DFT results

Crystal & Space group & Theory & Permittivity at 633 nm (ε1) & Permittivity at 633 nm (ε2) \\
\hline
tetragonal CuP$_{2}$Sm & I4/mmm & DFT (r2SCAN) & 2.1 & 14 \\